Compound & Symmetry & Functional & Result \\
\hline
Bi1 La2 O4 Sb1 Te2 & Amm2 & GGA-PBEsol & cell volume V (20 atoms) 402.5 Å³ \\
La1 Ni1 P2 Rh1 & P4/nmm & r²SCAN & conventional cell volume (Z = 2) 160.4 Å³ \\
Y3Ni2Cu9 & Immm & r²SCAN & unit cell volume 424.5 Å³; number of formula units Z 2; volume per atom 15.16 Å³ \\
Cs2 Pt1 S1 Te2 & P$\bar{1}$ & r²SCAN & unit cell volume 453.0 Å³; number of atoms in the cell 12 \\
Fr8ZrSnTe8 & Amm2 & GGA-PBEsol & unit cell volume 1843 Å³; number of formula units Z 2 \\
Fe1 Si2 Y2 & C2/m & r²SCAN & volume of the conventional unit cell (20 atoms) 389.2 Å³; volume per atom 19.46 Å³ \\
Cd1 Hg3 S4 & P$\bar{4}$3m & r²SCAN & unit-cell volume (8 atoms) 206.9 Å³ \\
Ba2 I5 Ra2 Sb1 & Immm & r2SCAN+rVV10 & unit cell volume (Z = 2) 983.8 Å³ \\
Ca2In2O5 & Pmm2 & LDA & volume of the conventional unit cell (Z = 1) 135.2 Å³; volume per atom 15.02 Å³ \\
Ni1 Sn3 Te4 & R3m & rev-vdW-DF2 & cell volume V (hexagonal axes, 24 atoms) 692.1 Å³ \\
Al1 B2 In1 P4 & P3m1 & r²SCAN & conventional cell volume 136.0 Å³; number of formula units Z 1 \\
wurtzite HgTe & P63mc & Stillinger-Weber (force field) & unit cell volume (4 atoms) 134.8 Å³; volume per atom 33.70 Å³ \\
Hf1 Ni4 Si4 Zr1 & Cmmm & MACE-MPA-0 (machine-learned potential) & unit cell volume 274.0 Å³; number of formula units Z 2 \\
MoPt2-type VNi$_{2}$ & - & PET-OMat-S (machine-learned potential) & unit cell volume 68.50 Å³; number of formula units Z 2 \\
Cu1 F12 Os2 & P$\bar{1}$ & r2SCAN+U+rVV10 & unit-cell volume 189.0 Å³; number of formula units Z 1 \\
Ba6 O10 Si1 Sn1 & I$\bar{4}$2m & MACE-MPA-0 (machine-learned potential) & unit cell volume 663.4 Å³; number of formula units Z 2; volume per atom 18.43 Å³ \\
Ag1 Co1 Sn8 & C222 & optB86b-vdW & volume of the conventional unit cell 479.8 Å³; number of formula units Z 2 \\
O2 Sb2 Te1 & I4/mmm & HSE12 & volume of the unit cell (10 atoms) 182.6 Å³ \\
Ce1 Cl6 Cs2 & Fm$\bar{3}$m & GGA-PBEsol & volume of the unit cell (36 atoms) 1177 Å³; volume per atom 32.70 Å³ \\
beta-MoB & Cmcm & r²SCAN & unit cell volume 82.39 Å³; number of atoms in the cell 8; volume per atom 10.30 Å³ \\
Cu1 Se2 Y1 & P2/m & r2SCAN+rVV10 & cell volume (8 atoms) 181.8 Å³ \\
Ag1 Cu1 Zn1 & P3m1 & r2SCAN+D3(BJ) & volume of the unit cell (3 atoms) 41.98 Å³ \\
Ag5 Cd5 Sr2 & Cmmm & r²SCAN & unit cell volume (Z = 2) 556.8 Å³; volume per atom 23.20 Å³ \\
Rb1 S2 Sc1 & P6$_{3}$/mmc & LDA & unit cell volume (8 atoms) 181.4 Å³ \\
MgAlSiN3 & Cc & r²SCAN & unit cell volume 252.7 Å³; number of formula units Z 4 \\
Co3 Ni8 Pt1 & C2/m & MACE-MPA-0 (machine-learned potential) & cell volume 274.5 Å³; number of formula units Z 2 \\
Cd1 Hg1 S2 & Cm & r2SCAN0 & unit cell volume (16 atoms) 405.4 Å³ \\
Eu1 Ge1 O3 & Pm$\bar{3}$m & r²SCAN & cell volume (Z = 1) 56.30 Å³; volume per atom 11.26 Å³ \\
Au1 La1 Sn1 & F$\bar{4}$3m & OFR2 & volume of the conventional unit cell 327.8 Å³; number of atoms in the cell 12 \\
Ge1 Si1 Sn2 & Pmm2 & GFN1-xTB (tight binding) & unit cell volume 110.5 Å³; number of atoms in the cell 4 \\
Br4 K1 O1 Os1 & C2/m & rev-vdW-DF2 & unit cell volume 352.2 Å³; number of formula units Z 2; volume per atom 25.16 Å³ \\
ScPb2BiO6 & Imm2 & GGA-PBE & cell volume V (Z = 2) 301.5 Å³; volume per atom 15.08 Å³ \\